Computed values

Formula; Symmetry; Method; Theoretical electronic band gap [eV]; experiment
tin sesquisulfide; C2/m; HSE06+D3(BJ); 0.00; Sn2S3 (Pnma): band gap 1.1 eV (single crystal, 300 K, indirect, XPS and IPES)